Sr4Hf3SnO12 (P-1), 600 K by r2SCAN => lattice contribution to the thermal conductivity 2.4 W/(m·K), lattice contribution to thermal conductivity in the isotopically pure limit 2.4 W/(m·K), polycrystalline lattice thermal conductivity (100 nm grain size) 2.1 W/(m·K), lattice thermal diffusivity αL 0.84 mm²/s, isochoric heat capacity Cv 2.88 MJ/(m³ K), anharmonic phonon line width in % of frequency (heat-capacity-weighted average) 5.9